{"formula": "Hf2P3I3", "sg": "Pm", "xc": "PBE+D3(BJ)", "cell volume [Å³]": 232.0, "number of formula units Z": 1}
{"formula": "AlB2-type TaB2", "sg": "P6/mmm", "xc": "DFT-PBE", "unit cell volume (3 atoms) [Å³]": 27.62}